When trigonal C2 Ge2 Nb1 Si1 Sn2 [P3m1, #156] ((1+1) SL) is calculated with WC, the density of states N(E) averaged over approximately E_F ± 0.4 eV is 0.517 states/eV per atom. When cubic ordered Ti3Al0.5In0.5C [Fm-3m, #225] is calculated with DFT (PBEsol), the density of states N(E) averaged over approximately E_F ± 0.4 eV is 0.674 states/eV per atom, the G_Hill is 105.7 GPa, the Young's modulus (Voigt–Reuss–Hill average) is 260.3 GPa, the highest zone-center phonon frequency of the computed cell is 685.5 cm⁻¹, the alloy formation enthalpy from the Pm-3m parent compounds Ti3AlC and Ti3InC is 2.840 meV/atom and the polycrystalline Poisson's ratio ν (Hill average) is 0.232. We ran DFT-LDA on tetragonal Sc2AgRh intermetallic [P4/mmm, #123] and found that its density of states N(E) averaged over approximately E_F ± 0.4 eV is 0.698 states/eV per atom and its alloy formation enthalpy from the Pm-3m parent compounds ScRh and ScAg is 52.79 meV/atom. We ran WC on face-centered cubic lead and found that its density of states N(E) averaged over approximately E_F ± 0.4 eV is 0.500 states/eV per atom. We ran optB88-vdW on a neutral Ta vacancy in TaW2N3 [P-6m2] (24-atom cell) and found that its density of states N(E) averaged over approximately E_F ± 0.4 eV is 0.321 states/eV per atom. We ran rSCAN on Li [Im-3m] and found that its density of states N(E) averaged over approximately E_F ± 0.4 eV is 0.451 states/eV per atom. When monoclinic Ge2 Ni3 Pt5 Si6 [Pm, #6] is calculated with DFT (PBE), the density of states N(E) averaged over approximately E_F ± 0.4 eV is 0.282 states/eV per atom. We ran revTPSS on a substitutional nitrogen impurity at the oxygen site (next to 1 Ta and 2 W) in orthorhombic tantalum tungsten oxide (TaWO4) [Cmmm, #65] (25% N-doped) (remark: doubtful: the cell's symmetry or starting geometry may have kept it from a lower structure) and found that its density of states N(E) averaged over approximately E_F ± 0.4 eV is 0.503 states/eV per atom.